DFT results

Formula & Space group & Method & Result \\
\hline
MoReS4 & Pm & PBE+D3(BJ) & conventional cell volume (6 atoms) 102.2 Å³ \\
AlNbNiRu & F-43m & rMS-RPBEl & conventional cell volume (16 atoms) 225.2 Å³ \\
BaO13Ti6 & P-1 & r²SCAN+U & conventional cell volume 462.0 Å³; number of formula units Z 2; volume per atom 11.55 Å³ \\
CuO5Sc3 & P6_3/mmc & r²SCAN & conventional cell volume (Z = 2) 227.5 Å³ \\
Pd3Zr & Pm-3m & r²SCAN & conventional cell volume (Z = 1) 64.09 Å³ \\
Sc4ThGeN3 & Cmcm & r²SCAN & conventional cell volume 577.1 Å³; number of atoms in the cell 36 \\
CrGa3N3V5 & P3m1 & r²SCAN & conventional cell volume 142.9 Å³; number of atoms in the cell 12 \\
BN2Sc & I-42d & r²SCAN & conventional cell volume 137.3 Å³; number of atoms in the cell 16 \\
Ag2VZn5 & I4/mmm & PBEsol & conventional cell volume 230.7 Å³; number of formula units Z 2 \\
BiCaNO4 & Cm & HSE06 & conventional cell volume 210.6 Å³; number of atoms in the cell 14; volume per atom 15.04 Å³ \\
SSeV2 & C2/m & PET-MAD-S 1.6 (machine-learned potential) & conventional cell volume 232.3 Å³; number of formula units Z 4 \\
CoTiW2 & Imm2 & r²SCAN & conventional cell volume (Z = 2) 117.7 Å³ \\
Ca2AuZn3 & Cm & PET-OMat-S (machine-learned potential) & conventional cell volume 259.7 Å³; number of formula units Z 2 \\
Au2CuO4 & Fddd & r²SCAN & conventional cell volume (56 atoms) 736.4 Å³ \\
CN2NbZr2 & Imm2 & optB88-vdW & conventional cell volume (12 atoms) 144.9 Å³; volume per atom 12.08 Å³ \\
Li5Cl3Br2 & R-3m & LDA & conventional cell volume (hexagonal axes) 500.9 Å³; number of formula units Z 3 \\
Fe2NiPt & P4/mmm & r²SCAN & conventional cell volume 50.40 Å³; number of formula units Z 1 \\
Ge7Si4Sn & Cm & PET-OMat-S (machine-learned potential) & conventional cell volume 564.2 Å³; number of atoms in the cell 24 \\
BO4SmSr & R32 & PBEsol & conventional cell volume (hexagonal axes) 863.7 Å³; number of atoms in the cell 63 \\
Mg2S3Ta & P-3m1 & LDA & conventional cell volume (6 atoms) 96.92 Å³; volume per atom 16.15 Å³ \\
C2NTi3 & Immm & SOGGA11 & conventional cell volume 121.3 Å³; number of formula units Z 2; volume per atom 10.11 Å³ \\
Ga2MnNaO5 & P-1 & r²SCAN+U & conventional cell volume (Z = 4) 455.8 Å³ \\
C6Cs2LiMnN6 & Fm-3m & r²SCAN & conventional cell volume 1199 Å³; number of atoms in the cell 64 \\
Br6CsPSn & P312 & r²SCAN & conventional cell volume (Z = 1) 366.7 Å³ \\
CaINSr & P-6m2 & PBEsol & conventional cell volume 192.5 Å³; number of atoms in the cell 8; volume per atom 24.06 Å³ \\
GaN4Sc3 & Cmmm & r²SCAN & conventional cell volume (16 atoms) 174.9 Å³ \\
YMg3Pd2 & P6/mmm & r²SCAN & conventional cell volume (Z = 1) 119.8 Å³; volume per atom 19.97 Å³ \\
AgMo3 & P2/m & LDA & conventional cell volume 122.1 Å³; number of atoms in the cell 8 \\
O6STi2Tl6 & C2/m & r²SCAN+rVV10 & conventional cell volume 655.8 Å³; number of atoms in the cell 30 \\
Bi3SbO7 & P-1 & SevenNet-0+D3(BJ) (machine-learned potential) & conventional cell volume 325.0 Å³; number of atoms in the cell 22 \\
IrNb3 & Pm-3n & LDA & conventional cell volume 131.2 Å³; number of atoms in the cell 8 \\
C2NbTa & P-6m2 & PBE & conventional cell volume (4 atoms) 46.49 Å³ \\